DFT results

Zn$_{2}$SnGeP$_{4}$ in I-4 | HSE06 with spin-orbit coupling where it matters, at 300 K | hole density-of-states effective mass (HSE06) 0.87 m0